DFT results

At the r²SCAN level, MgKPCl₆ (#149) (remark: without LO-TO splitting) shows a highest phonon wavenumber at q = 0 (without LO–TO splitting) of 366 cm-1.
According to MS0, Ag₂SiS₃ (#9) (remark: doubtful) has a hole effective mass (harmonic mean over directions) of 1.647 mₑ.
According to r²SCAN, the (110) surface of ZnZr (#221) (terminated by ZnZr over ZnZr) has an E_vac − EF of 4.10 eV.
According to r2SCAN+rVV10 with HSE06 band edges, Ag_In in InAgSeS (#9) (remark: further charges may be stable) has a number of unpaired electrons (q = 0) of 2, a number of unpaired electrons (q = -1) of 1 and a number of unpaired electrons (q = -2) of 0.00.